r²SCAN+rVV10 run on K₂S₄SnTh (space group No. 10) finished: E above hull = 34 meV/atom, cohesive energy of the solid = 4.58 eV atom⁻¹, mass density = 4.19 g cm⁻³, ΔEf with SOC = -1.582 eV atom⁻¹
r²SCAN run on TiNbB4 (space group Immm) finished: modulus of the niobium nuclear quadrupole coupling e²Qq/h = 28.9 MHz, highest NQR transition frequency for Nb = 4.79 MHz, boron electric field gradient (Vzz) = 0.17 ×10²¹ V/m², EFG asymmetry (B) = 0.14, modulus of the boron nuclear quadrupole coupling e²Qq/h = 0.167 MHz, highest NQR transition frequency for B = 0.084 MHz
r²SCAN run on GdMgZn₂ (space group No. 225) finished: lightness in the CIE L*a*b* color space = 79, a* coordinate in CIELAB color space = -2, CIE 1976 b* coordinate = 6, C* (CIELAB color) = 6
rev-vdW-DF2 run on Co₅Si₃U (space group No. 123) finished: near-Fermi-level density of states (DOS, window half-width ≈ 0.2 eV) = 1.578 states/eV per atom, spin polarisation near the Fermi level = 36.10 %, maximum spin magnetic moment on a single atom = 1.523 Bohr magnetons
r²SCAN run on glassy Zr₄B (remark: a learned potential made the glass) finished: specific heat capacity in the harmonic approximation at 100 K = 0.199 J g⁻¹ K⁻¹, specific heat capacity in the harmonic approximation at 150 K = 0.247 J g⁻¹ K⁻¹, specific heat capacity in the harmonic approximation at 200 K = 0.273 J g⁻¹ K⁻¹, specific heat capacity in the harmonic approximation at 250 K = 0.289 J g⁻¹ K⁻¹, specific heat capacity in the harmonic approximation at room temperature = 0.300 J g⁻¹ K⁻¹, specific heat capacity in the harmonic approximation at 400 K = 0.312 J g⁻¹ K⁻¹
r²SCAN run on Co₂InZr₂ (space group No. 127) finished: average linear thermal expansion coefficient at 1000 K = 9.9 10⁻⁶/K, average linear thermal expansion coefficient at 1300 K = 10.0 10⁻⁶/K
HSE06 run on zinc-blende GaP (space group F-43m), N on P's site next to S on P's site finished: metastable (+/0) defect level above the top of the valence band = 1.97 eV, metastable (+/0) defect level below the bottom of the conduction band = 0.27 eV
r²SCAN run on MgSc₂ (space group No. 139) finished: maximum ρλ over the transport axes = 28.3 ×10⁻¹⁶ Ω m², degree of spin polarization of the current = -25 %
r²SCAN + spin-orbit coupling run on Ag2MgSnSe4 (space group I-42m) (remark: The undoped crystal's own electrons and holes change the coefficient by 10 μV/K or more up to 10¹⁸ per cm³ at 600 K and up to 10¹⁹ at 900 K, and the second set's often at heavier doping and lower temperature too. Those values, of which some even have their sign reversed, hang on the gap, and on giving electrons and holes the same relaxation time. r2SCAN usually makes a gap too narrow. HSE06 gives these bands a gap of 0.97 eV) finished: conductivity-to-relaxation-time ratio (undoped, a direction, 300 K) = 0.00030 ×10¹⁸ per Ω m s, conductivity-to-relaxation-time ratio (undoped, a direction, 600 K) = 0.063 ×10¹⁸ per Ω m s, conductivity-to-relaxation-time ratio (undoped, a direction, 900 K) = 0.48 ×10¹⁸ per Ω m s, c-axis electrical conductivity per relaxation time σ/τ of the undoped material at room temperature = 0.00022 ×10¹⁸ per Ω m s, c-axis electrical conductivity per relaxation time σ/τ of the undoped material at 600 K = 0.048 ×10¹⁸ per Ω m s, c-axis electrical conductivity per relaxation time σ/τ of the undoped material at 900 K = 0.37 ×10¹⁸ per Ω m s
HSE06 run on C₂N₄Si (space group No. 224) finished: ε∞ = 2.43, frequency of the lowest Γ-point optical mode = -39 cm⁻¹, wavenumber of the highest vibrational mode at the Brillouin zone center with TO–LO splitting = 2485 cm⁻¹
r²SCAN run on molybdenum-zinc-nitrogen glass (57 at.% Mo, 19 at.% Zn and 24 at.% N) (remark: a learned potential made the glass) finished: ρ = 8.70 g cm⁻³
r²SCAN run on RhSe₆Ti₃ (space group No. 148) finished: reflectance at 450 nm = 39 %, reflectance at 550 nm = 37 %, reflectance at 633 nm = 40 %, reflectance at 650 nm = 41 %
LDA run on AsCoTe(0 0 1) surface (space group No. 198), 14.8 Å film finished: surface electron affinity = 4.80 eV
r²SCAN+rVV10 run on CuRb₂S₄Ta (space group No. 70) finished: closest Ta–S contact distance = 2.28 Å, closest Cu–S contact distance = 2.33 Å, closest Rb–S contact distance = 3.44 Å
r²SCAN run on GaGe₂La₂ (space group No. 12) finished: reflectance at 450 nm = 48 %, reflectance at 550 nm = 50 %, reflectance at 633 nm = 48 %, reflectance at 650 nm = 48 %
r²SCAN+U run on CaNiO₉P₂V (space group No. 62) finished: enthalpy of formation = -2.60 eV atom⁻¹
r²SCAN shifted to the HSE06 gap run on BaHfO₇Si₂ (space group No. 5) finished: RI (long-wavelength limit) = 1.76, ε∞ = 3.11, index of refraction at 589 nm = 1.78, Δn (long-wavelength limit) = 0.040, birefringence (λ = 589 nm) = 0.041, Abbe coefficient = 57
r²SCAN+U run on PrMn2O5 (space group Pbam) finished: me* = 5.80 mₑ
r²SCAN run on PSiSr (space group No. 129) finished: softest optical mode frequency at q = 0 (negative if unstable) = -94.28 cm⁻¹
r²SCAN+U+rVV10 run on C₄H₂₀MnN₄O₁₈V₆ (space group No. 2) finished: μ0M = 0.11 T
r²SCAN run on BaMgMo₂O₈ (space group No. 164) finished: ε∞ = 2.95, refractive index (RI) = 1.72, Δn = 0.081, normal-incidence reflectivity from ε∞ = 0.070, high-frequency polarizability α∞ = 19.0 Å³ per formula unit, maximum polar LO phonon wavenumber = 964 cm⁻¹
r²SCAN run on WO₃ glass, Ti(W), mean over sites, Fermi level at the valence band's top, against ω-Ti and bcc W (remark: the same calculation in HSE06 failed its lab check; a learned potential made the glass) finished: ΔHf of the defect, charge state -1 = 1.72 eV, ΔHf of the defect, charge state -2 = 2.23 eV, ΔHf of the defect, charge state -3 = 5.00 eV
r²SCAN with HSE06 band edges run on AsBBa₃O₃ (space group No. 194), Vac(O) (remark: further charges may be stable) finished: photoluminescence linewidth at room temperature for recombination of a conduction-band electron with the defect in charge state +1 = 0.57 eV
r²SCAN+rVV10 and HSE06 run on MnC₁₀O₂N₈H₈ (space group No. 2) finished: maximum polar LO phonon wavenumber = 3210 cm⁻¹
r²SCAN run on Ta5N6 (space group P63/mcm), at 600 K finished: phonon frequency at which cumulative κ_lat reaches 50% of the total = 115 cm⁻¹, phonon frequency at which cumulative κ_lat reaches 90% of the total = 194 cm⁻¹
r²SCAN run on CdCu₂SSe₃Si (space group No. 8) finished: averaged LO-phonon energy ELO = 26 meV
r²SCAN run on half-Heusler AsIrTi finished: closest Ir–As contact distance = 2.56 Å, closest Ti–Ir contact distance = 2.56 Å
Stillinger-Weber (force field) run on Cd3Hg3SeTe5 (space group P3m1) finished: C44 = 15.84 GPa, νH = 0.322
r²SCAN+rVV10 run on As₄Te₄(1 1 0) surface (space group No. 14) finished: surface energy per unit area = 0.24 J/m2
HSE06 run on CrO₈S₂Sn (space group No. 12) finished: maximum absolute local magnetic moment on Cr (atomic-sphere integration) = 3.24 Bohr magnetons
r²SCAN + spin-orbit coupling run on Cd₂STe (space group No. 122) finished: conductivity-to-relaxation-time ratio (undoped, a direction, 600 K) = 6.9e-05 ×10¹⁸ per Ω m s, conductivity-to-relaxation-time ratio (undoped, a direction, 900 K) = 0.0050 ×10¹⁸ per Ω m s, c-axis electrical conductivity per relaxation time σ/τ of the undoped material at 600 K = 7.5e-05 ×10¹⁸ per Ω m s, c-axis electrical conductivity per relaxation time σ/τ of the undoped material at 900 K = 0.0054 ×10¹⁸ per Ω m s
r²SCAN+U run on CrCuFeO₃ (space group No. 2) finished: mass density = 5.41 g cm⁻³, energy above the convex hull of competing phases = 96 meV/atom